Calculated properties

Pd5Fe in P-62m, No. 189; r²SCAN; lowest optical phonon at the zone centre (negative if imaginary) 99.52 cm⁻¹
Ca2SrO3 in P-3m1, No. 164, under 3 GPa; LDA; lowest optical phonon at the zone centre (negative if imaginary) 129.7 cm⁻¹; mean electronic relative permittivity 3.920; long-wavelength refractive index (mean over directions) 1.980; birefringence (extraordinary less ordinary index) 0.002
PtAlTaO6 in P42nm; r²SCAN with spin–orbit coupling; undoped Seebeck coefficient (900 K) -679 μV/K
GaInN2 in I-42d, No. 122, Fe on the Ga site (Fe_Ga), chemical potentials set by the host's decomposition products; r²SCAN with HSE06 band edges; formation energy with Fermi level at valence band top (charge 0) 0.47 eV
TiZn2O4 in P4322, No. 95, Li on the Zn site (Li_Zn), 4a position with (x, y, z) = (0, 0.24, 0); r²SCAN with HSE06 band edges (remark: further charges may be stable); unpaired electrons (charge 0) 1; unpaired electrons (charge -1) 0.00
TiBaN2 in P4/nmm, No. 129, free holes; HSE06 with spin–orbit coupling; Seebeck coefficient at 600 K (doping 1e+18 per cm³) 729 μV/K; Seebeck coefficient at 600 K (doping 1e+19 per cm³) 531 μV/K; Seebeck coefficient at 600 K (doping 1e+20 per cm³) 333 μV/K; Seebeck coefficient at 600 K (doping 1e+21 per cm³) 140 μV/K
Bi5SnCa8 in I-4, No. 82; r²SCAN+rVV10; shear modulus 20.7 GPa; Young's modulus 52.3 GPa; Poisson ratio 0.27; density 5.57 g/cm³; hydrostatic bulk modulus 37.1 GPa; universal anisotropy index 0.48
FeSeO3F(001) surface in P21/c, No. 14, top layer O, then Se, from the bulk band edges; r²SCAN+U; surface ionization energy 6.91 eV
YKCs2Cl6 in P21/c, No. 14; r²SCAN+rVV10; electron density of states mass 3.3 m_e; effective density of conduction states at 300 K 1.5e+20 per cm³; distance to the next conduction band 0.00 eV; hole mass 12 m_e; hole density of states mass 15 m_e; effective density of valence states at 300 K 1.4e+21 per cm³
Al10Pd2La in Fmmm, No. 69; r²SCAN; states at the Fermi level 0.36 per eV per atom
Au2BaS2 in I41/amd, No. 141; r²SCAN+rVV10; distance to the next valence band 0.00 eV
Bi2MnGaO6 in P1; r²SCAN+U; formation energy -1.70 eV/atom
TiHfO4 in Cmmm, No. 65; HSE; electronic permittivity 5.01; refractive index 2.24; birefringence 0.214; reflectance below the gap 0.146; electronic polarisability 9.40 Å³ per formula unit [experiment: TiHfO4 (orthorhombic, Pbcn): refractive index 2.08 (film, at 550 nm, as deposited, XPS Hf:Ti 0.48:0.52)]
Co2Sc3Hf in Fmm2, No. 42; GGA-PBEsol; density of states within about 0.2 eV of the Fermi level 1.277 states/eV per atom
AlZr2Si in Amm2, No. 38; r²SCAN; field gradient Vzz (Al) 0.87 ×10²¹ V/m²; field gradient's asymmetry (Al) 0.41; quadrupole coupling size (Al) 3.08 MHz; highest NQR line (Al) 0.896 MHz; field gradient Vzz (Si) -0.64 ×10²¹ V/m²; field gradient's asymmetry (Si) 0.10
Ni9FeTi2 in P4/mmm, No. 123; HSE; magnetic moment 0.49 μB/atom
MoK2O3S in C2/m, No. 12; r²SCAN; elastic constant (C11) 47.9 GPa; elastic constant (C12) 16.4 GPa; elastic constant (C13) 18.8 GPa; elastic constant (C22) 51.0 GPa; elastic constant (C23) 11.8 GPa; elastic constant (C33) 47.2 GPa
3R-MoSe2; HISS; calculated smallest direct gap 1.925 eV [experiment: MoSe2 (2H, P63/mmc): smallest direct gap 1.6 eV]
Sn2AgSe3 in Immm, No. 71; r²SCAN+rVV10; calculated band gap 0.00 eV
cubic Ti3InN(110) on an orthorhombic RuAl2(001) substrate; r²SCAN+rVV10 (remark: this method failed a lab check: work of separation); work of separation 3.91 J/m²
Sr2AgCuS2F2 in P-4m2; r²SCAN; nearest neighbours (Sr–F) 2.47 Å; nearest neighbours (Ag–S) 2.56 Å; nearest neighbours (Cu–S) 2.56 Å
Co2FeY2 in Immm, No. 71; r²SCAN; density 6.46 g/cm³
GaSr3P3 in Cmce, No. 64; r²SCAN+rVV10; rms displacement at 298 K (P, a) 0.095 Å; rms displacement at 298 K (P, b) 0.101 Å; rms displacement at 298 K (P, c) 0.095 Å
TiZr2C3 in P-3m1, No. 164; r²SCAN; electrons per atom (filled shells, Zr 4d) 2.8; electrons per atom (filled shells, Ti 3d) 2.6; electrons per atom (filled shells, C 2p) 3.3; band centre from the Fermi level (filled shells, C 2p) -2.70 eV